First-principles data

crystal & space group & case & method & AMSET electron drift mobility at T = 600 K [cm²/Vs] & AMSET-calculated n-type mobility at 600 K along the axis with the second-highest mobility [cm²/Vs] & Fröhlich scattering fraction for electrons in the impurity-free crystal at 600 K [%] & intrinsic electron–polar-phonon scattering rate at 600 K [per ps] & μ$_{e}$ (n = 10¹⁹ cm⁻³, 600 K, AMSET) [cm²/Vs] & electrical conductivity at an electron concentration of 10¹⁹ cm⁻³ and 600 K (AMSET) [S/cm] \\
\hline
Rh$_{7}$As$_{5}$Se$_{11}$ & R3, No. 146 & temperature: 600, bands: hse06, carriers: electrons, doping: 19 & AMSET without the carriers' screening of phonons (r2SCAN's bands fitted to HSE06's, with spin-orbit coupling) & 87 & 80 & 90 & 22.6 & 66 & 106 \\